DFT results

- Fe₀.₆₄Hf₀.₁₉B₀.₁₇ glass: r2SCAN (remark: a learned potential made the glass) ρ 9.54 g/cm3
- stannite-type CZTSe: r2SCAN density of states at the Fermi energy 0.004 per eV per atom
- (NO)(PF₆) (nitrosonium hexafluorophosphate) (P1): the Bethe-Salpeter equation for an X-ray absorption spectrum (on r2SCAN's bands) σ_abs at the first N K-edge XAS peak (BSE) 16.46 Mb
- AlGaCu₂S₄ (I-42m): r2SCAN stiffness coefficient c11 121 GPa, stiffness coefficient c12 76.9 GPa, stiffness coefficient c13 71.1 GPa, stiffness coefficient c33 118 GPa, stiffness coefficient c44 51.4 GPa, stiffness coefficient c66 55.8 GPa
- AlPtNi (Pnma): r2SCAN mass density 11.91 g/cm3, energy relative to the most stable decomposition products 43 meV per atom, cohesive energy 5.36 eV atom⁻¹, D(E_F) 0.45 per eV per atom
- ZnCd4S2Se3 (R3m), +2% biaxial strain in the (0001) plane, other dimensions held: PBEsol softest optical mode frequency at q = 0 (negative if unstable) 27.01 cm^-1
- AuBiS₂ (P1): r2SCAN+rVV10 energy above the convex hull 83 meV per atom, cohesive energy 3.35 eV atom⁻¹, mass density 7.88 g/cm3, ΔH_f (incl. SOC) -0.150 eV atom⁻¹
- BaSr2AsN (P4/mmm): r2SCAN+SOC (remark: The undoped crystal's own electrons and holes change the coefficient by 10 μV/K or more up to 10¹⁹ per cm³ at 300 K, up to 10²⁰ at 600 K and up to 10²⁰ at 900 K, and the second set's often at heavier doping and lower temperature too. Those values, of which some even have their sign reversed, hang on the gap, and on giving electrons and holes the same relaxation time. r2SCAN usually makes a gap too narrow. HSE06 gives these bands a gap of 0.50 eV) intrinsic S at 300 K -70 uV/K, intrinsic S at 600 K -54 uV/K, intrinsic S at 900 K -39 uV/K
- Pt₄Ni₃Mo₂ (C2/m): r2SCAN electric field gradient V_zz at Mo 3.34 ×10²¹ V/m², magnitude of C_Q(Mo) 1.78 MHz, highest pure quadrupole resonance frequency of molybdenum 0.486 MHz
- MoS2 (P63/mmc), Cl migration by the vacancy mechanism, bulk 2H, on S's site, paired with a vacancy of S, charge +1: HSE06 (remark: In r2SCAN, at the highest saddle, a mostly empty level lies below the host's valence edge, so the defect may not quite hold this charge there) migration barrier within the (0 0 1) plane 3.11 eV, maximum saddle-point energy of jumps in which the solute moves 3.11 eV
- CoSi₂ (110) grown on CaMnO₃ (001): r2SCAN+rVV10 (remark: this method failed a lab check: work of separation) W_sep 3.24 J/m^2
- LiCdWF8 (I-4): r2SCAN+U fully spin-polarised energy range at the top of the valence band 2.36 eV, opposite-spin conduction band edge above the CBM 0.20 eV